First-principles data

MgLaYAl (F-43m) / MACE-MPA-0 (machine-learned potential) / unit-cell volume (Z = 4): 431.6 Å³ / volume per atom: 26.98 Å³
Zr6Sn2C (Fm-3m) / r2SCAN / unit-cell volume (Z = 4): 738.0 Å³ / volume per atom: 20.50 Å³
Ta2Ir (I4/mcm) / PET-OMat-S (machine-learned potential) / unit-cell volume: 211.8 Å³ / number of formula units Z: 4 / volume per atom: 17.65 Å³
FeScRuO5 (P-1) / r²SCAN+U / unit-cell volume: 179.2 Å³ / number of atoms in the cell: 16
TiNb2Si3Ge3 (C2) / r2SCAN / unit-cell volume: 273.4 Å³ / number of atoms in the cell: 18
GdSc5TeO12 (P1) / PBEsol / unit-cell volume (19 atoms): 222.5 Å³ / volume per atom: 11.71 Å³
RaPo (Fm-3m) / HSE06 / unit-cell volume (Z = 4): 401.2 Å³
TiCuAu (I4mm) / r2SCAN / unit-cell volume (6 atoms): 90.30 Å³
orthorhombic BiCrO3 / r²SCAN+U+rVV10 / unit-cell volume (20 atoms): 231.0 Å³
FeCoSi (P-62m) / PET-OMat-S (machine-learned potential) / unit-cell volume: 103.3 Å³ / number of formula units Z: 3 / volume per atom: 11.48 Å³
AgScS2 (R3m) / PBEsol / unit-cell volume (hexagonal axes, 12 atoms): 240.4 Å³
Ta2WOsGe2 (C2) / r2SCAN / unit-cell volume: 567.0 Å³ / number of atoms in the cell: 36
Ba3Ca2As2Te2 (R-3m) / r²SCAN+rVV10 / unit-cell volume (hexagonal axes): 1004 Å³ / number of formula units Z: 3 / volume per atom: 37.18 Å³
CdZn3Te4 (P-43m) / PBEsol / unit-cell volume: 235.9 Å³ / number of formula units Z: 1
CsCl-type TiNi / PBE / unit-cell volume: 27.30 Å³ / number of formula units Z: 1
KCdCO3Cl (P-6m2) / PBEsol / unit-cell volume: 112.7 Å³ / number of formula units Z: 1 / volume per atom: 16.10 Å³
BaCu2O4 (Cmmm) / r²SCAN+U / unit-cell volume: 219.1 Å³ / number of atoms in the cell: 14
Fe2Co5Ni3 (C2/m) / PBEsol / unit-cell volume (20 atoms): 210.9 Å³
Si2NH7 (P21) / r²SCAN+D4 / unit-cell volume (Z = 2): 232.4 Å³ / volume per atom: 11.62 Å³
Mg2Cd3S3Te2 (R3m) / PET-OMAD-S (machine-learned potential) / unit-cell volume (hexagonal axes): 827.7 Å³ / number of atoms in the cell: 30 / volume per atom: 27.59 Å³
elpasolite Rb2NaBiF6 / r²SCAN+rVV10 / unit-cell volume (Z = 4): 709.2 Å³
B4AsSb3 (R3m) / r2SCAN / unit-cell volume (hexagonal axes): 408.1 Å³ / number of formula units Z: 3
ZnSc2SeTe3 (P1) / vdW-DF2 / unit-cell volume (Z = 1): 254.1 Å³
Y6Ga2O (P2_1/c) / r2SCAN / unit-cell volume: 448.7 Å³ / number of atoms in the cell: 18